DFT results

Calculations on In4I4Br [C2/m] with r²SCAN+rVV10 yield a states at the Fermi level of 0.48 per eV per atom. Calculations on MgAg2Sb [#139] with r²SCAN yield a states at the Fermi level of 0.26 per eV per atom. With r²SCAN, we obtain for Mg2Pt9In [#123] a states at the Fermi level of 0.80 per eV per atom. Calculations on YCu4 [#139] with r²SCAN yield a states at the Fermi level of 0.40 per eV per atom. With r²SCAN, we obtain for Bi2Ta3S6 [P63/mcm] a states at the Fermi level of 0.30 per eV per atom. With r²SCAN, we obtain for La6Ir3As [#11] a states at the Fermi level of 0.56 per eV per atom. Calculations on Ba2Au4Zn3Bi [#115] with r²SCAN yield a states at the Fermi level of 0.46 per eV per atom. Calculations on Ta4Mn5Al [#123] with r²SCAN yield a states at the Fermi level of 0.28 per eV per atom. With r²SCAN, we obtain for FeCoNi3 [#63] a states at the Fermi level of 0.60 per eV per atom. Calculations on YRh3Ga2 [#191] with r²SCAN yield a states at the Fermi level of 0.51 per eV per atom. With r²SCAN, we obtain for LaYIn [#107] a states at the Fermi level of 0.58 per eV per atom. Calculations on Sc5Bi3S [#193] with r²SCAN yield a states at the Fermi level of 0.67 per eV per atom. Calculations on PtZnSb [#216] with r²SCAN yield a states at the Fermi level of 0.33 per eV per atom. Calculations on PtB [#166] with r²SCAN yield a states at the Fermi level of 0.19 per eV per atom. With r²SCAN, we obtain for Ba2MgAu6Si [#166] a states at the Fermi level of 0.38 per eV per atom. With r²SCAN, we obtain for La2PtSi2 [C2/m] a states at the Fermi level of 0.44 per eV per atom.